First-principles data

CdSiN₂ [#166], in the unit cell of CdCN₂ by PET-OMat-S (machine-learned potential) -> lowest optical-branch frequency at the BZ center (negative for an imaginary mode) 50.56 1/cm